formula & symmetry & theory & cell volume V (8 atoms) [Å³] \\
\hline
GaCo$_{2}$Sr & P6$_{3}$/mmc, no. 194 & r²SCAN & 162.6 \\